Crystal	Symmetry	Method	Result
NaSe₂	I-42d	r²SCAN+rVV10	volume of the unit cell (48 atoms) 1237 Å³
LaCN₂F	Cmcm	PET-OMAD-S (machine-learned potential)	conventional cell volume 265.3 Å³; number of atoms in the cell 20; volume per atom 13.27 Å³
KInP	P-1	DFT-HSE06	volume of the unit cell (6 atoms) 175.3 Å³
Re₃MoO₁₂	P4/mmm	PET-MAD-S 1.6 (machine-learned potential)	unit cell volume (Z = 1) 211.9 Å³; volume per atom 13.24 Å³
Ge	Cmcm	DFT-PBE	volume of the conventional unit cell 620.3 Å³; number of atoms in the cell 24
TiTa	P-6m2	EAM (force field)	unit cell volume (Z = 1) 35.41 Å³
TlIn₃I₃Br	Pm	r²SCAN+rVV10	volume of the conventional unit cell (8 atoms) 284.0 Å³
NaLaScSbO6	Pc	DFT-r2SCAN	unit cell volume (20 atoms) 252.0 Å³; volume per atom 12.60 Å³
In₂Ga₃BP₆	Pmm2	PBE0+SOC	cell volume (12 atoms) 244.0 Å³
YCF	C2/m	DFT-r2SCAN	cell volume 169.6 Å³; number of atoms in the cell 12; volume per atom 14.13 Å³
MgScNO	P4/mmm	DFT-PBEsol	volume of the conventional unit cell (4 atoms) 41.85 Å³; volume per atom 10.46 Å³
In6GaSb7	R3m	PET-OMAD-S (machine-learned potential)	cell volume V (hexagonal axes) 1419 Å³; number of formula units Z 3
HfSnSe₄	R-3m	PET-OMAD-S (machine-learned potential)	volume of the unit cell (hexagonal axes, 18 atoms) 424.9 Å³
Rh₄SbAs₃	Pm	DFT-r2SCAN	unit cell volume 131.3 Å³; number of formula units Z 1
BiGaF₈	C2/m	HSE06+D3	conventional cell volume (20 atoms) 276.6 Å³; volume per atom 13.83 Å³
SrPd₂As₂	I4/mmm	DFT-r2SCAN	volume of the conventional unit cell (Z = 2) 198.8 Å³
thenardite (Na₂SO₄)	Fddd	r²SCAN+rVV10	unit-cell volume 685.4 Å³; number of atoms in the cell 56
Sr₄CaO₅	I4/m	DFT-HSE06	unit cell volume 329.2 Å³; number of formula units Z 2
Si₃Ge₃N₈	R-3m	SevenNet-l3i5 (machine-learned potential)	unit cell volume (hexagonal axes) 390.7 Å³; number of formula units Z 3
Hf₅Te₄Se₄	C2/m	DFT-PBEsol	volume of the conventional unit cell 639.4 Å³; number of atoms in the cell 26
ZrPtAl	P-62m	DFT-PBEsol	unit cell volume (9 atoms) 157.1 Å³
Ca₂Ni₇B₃	P6/mmm	DFT-PBE	unit-cell volume (24 atoms) 283.2 Å³
ScOBr	C2/m	r²SCAN+D4	volume of the unit cell 475.4 Å³; number of formula units Z 8
Ag₄GeSiSb₄	Amm2	PET-OMAD-S (machine-learned potential)	cell volume (20 atoms) 462.4 Å³; volume per atom 23.12 Å³